We ran DFT-PBEsol on the (010) surface of AgSn2As3 (space group Cc) (12.8 Å film) and found that its calculated band gap is 0.0 eV.